DFT results

crystal	symmetry	functional	result
Bi2CdNpO8	Cmmm	r²SCAN	nearest neighbours (Np–O) 2.03 Å; nearest neighbours (Bi–O) 2.18 Å; nearest neighbours (Cd–O) 2.21 Å
Cs2KScSb2 (cesium potassium scandium antimonide)	Ibam	r2SCAN+rVV10	nearest neighbours (Sc–Sb) 2.90 Å; nearest neighbours (K–Sb) 3.46 Å; nearest neighbours (Cs–Sb) 3.89 Å